{"compound": "Sc₆Rh₅Al₇", "space_group": "P6₃/mcm", "method": "r²SCAN", "field gradient Vzz (Sc) [×10²¹ V/m²]": 1.02, "field gradient's asymmetry (Sc)": 0.91, "quadrupole coupling size (Sc) [MHz]": 5.45, "highest NQR line (Sc) [MHz]": 1.06}
{"compound": "Mn₅Ga₂Si", "space_group": "I4/mmm", "method": "r²SCAN", "field gradient Vzz (Ga) [×10²¹ V/m²]": -6.07, "field gradient's asymmetry (Ga)": 0.00, "quadrupole coupling size (Ga) [MHz]": 25.1, "highest NQR line (Ga) [MHz]": 12.5, "field gradient Vzz (Si) [×10²¹ V/m²]": -1.05, "field gradient's asymmetry (Si)": 0.00}
{"compound": "TlCuPS₃", "space_group": "P2₁/c", "method": "r²SCAN", "field gradient Vzz (Tl) [×10²¹ V/m²]": -7.80, "field gradient's asymmetry (Tl)": 0.67, "field gradient Vzz (Cu) [×10²¹ V/m²]": 9.98, "field gradient's asymmetry (Cu)": 0.13, "quadrupole coupling size (Cu) [MHz]": 53.1, "highest NQR line (Cu) [MHz]": 26.6}
{"compound": "Eu₂AgGa₇", "space_group": "P-4m2", "method": "r²SCAN", "field gradient Vzz (Eu) [×10²¹ V/m²]": -3.85, "field gradient's asymmetry (Eu)": 0.93, "quadrupole coupling size (Eu) [MHz]": 84.2, "highest NQR line (Eu) [MHz]": 22.5, "field gradient Vzz (Ag) [×10²¹ V/m²]": -5.29, "field gradient's asymmetry (Ag)": 0.00}
{"compound": "Cd₂PuO₅", "space_group": "Cmcm", "method": "r²SCAN+U", "field gradient Vzz (Cd) [×10²¹ V/m²]": 5.35, "field gradient's asymmetry (Cd)": 0.01}
{"compound": "NiS3O9", "space_group": "Cc", "method": "r²SCAN+U", "field gradient Vzz (Ni) [×10²¹ V/m²]": 5.93, "field gradient's asymmetry (Ni)": 0.15, "quadrupole coupling size (Ni) [MHz]": 23.2, "highest NQR line (Ni) [MHz]": 11.7}
{"compound": "YS2", "space_group": "Pnma", "method": "r²SCAN", "field gradient Vzz (Y) [×10²¹ V/m²]": -3.82, "field gradient's asymmetry (Y)": 0.95}
{"compound": "CaGe₂NbO₇", "space_group": "C2", "method": "r²SCAN", "field gradient Vzz (Ca) [×10²¹ V/m²]": 4.46, "field gradient's asymmetry (Ca)": 0.70, "quadrupole coupling size (Ca) [MHz]": 4.40, "highest NQR line (Ca) [MHz]": 0.894, "field gradient Vzz (Ge) [×10²¹ V/m²]": -6.06, "field gradient's asymmetry (Ge)": 0.85}
{"compound": "Pt₆Zn₂B", "space_group": "Fm-3m", "method": "r²SCAN", "field gradient Vzz (Zn) [×10²¹ V/m²]": 0.00, "field gradient Vzz (B) [×10²¹ V/m²]": 0.00}
{"compound": "BiMnNbO₅", "space_group": "P-1", "method": "r²SCAN+U", "field gradient Vzz (Bi) [×10²¹ V/m²]": -74.2, "field gradient's asymmetry (Bi)": 0.26, "quadrupole coupling size (Bi) [MHz]": 757, "highest NQR line (Bi) [MHz]": 125, "field gradient Vzz (Mn) [×10²¹ V/m²]": 2.02, "field gradient's asymmetry (Mn)": 0.08}
{"compound": "CaPt2Bi2", "space_group": "P21/m", "method": "r²SCAN+rVV10", "field gradient Vzz (Ca) [×10²¹ V/m²]": 4.62, "field gradient's asymmetry (Ca)": 0.44, "quadrupole coupling size (Ca) [MHz]": 4.56, "highest NQR line (Ca) [MHz]": 0.957}
{"compound": "Ti₂Ni₂GaBi", "space_group": "I-42d", "method": "r²SCAN", "field gradient Vzz (Bi) [×10²¹ V/m²]": 8.39, "field gradient's asymmetry (Bi)": 0.00, "quadrupole coupling size (Bi) [MHz]": 85.6, "highest NQR line (Bi) [MHz]": 14.3}
{"compound": "Li₃CeY₂Te₆", "space_group": "C2/m", "method": "r²SCAN+rVV10", "field gradient Vzz (Y) [×10²¹ V/m²]": -0.34, "field gradient's asymmetry (Y)": 0.30}
{"compound": "CaY₃Pt₈", "space_group": "P3m1", "method": "r²SCAN", "field gradient Vzz (Ca) [×10²¹ V/m²]": -0.10, "field gradient's asymmetry (Ca)": 0.00, "quadrupole coupling size (Ca) [MHz]": 0.100, "highest NQR line (Ca) [MHz]": 0.021}
{"compound": "Co₂AlGe", "space_group": "P4/mmm", "method": "r²SCAN", "field gradient Vzz (Co) [×10²¹ V/m²]": -1.65, "field gradient's asymmetry (Co)": 0.00, "quadrupole coupling size (Co) [MHz]": 16.8, "highest NQR line (Co) [MHz]": 3.60, "field gradient Vzz (Al) [×10²¹ V/m²]": 0.96, "field gradient's asymmetry (Al)": 0.00}
{"compound": "SrMgPd", "space_group": "P4/nmm", "method": "r²SCAN", "field gradient Vzz (Sr) [×10²¹ V/m²]": 1.46, "field gradient's asymmetry (Sr)": 0.00, "quadrupole coupling size (Sr) [MHz]": 10.8, "highest NQR line (Sr) [MHz]": 1.79, "field gradient Vzz (Mg) [×10²¹ V/m²]": 0.20, "field gradient's asymmetry (Mg)": 0.00}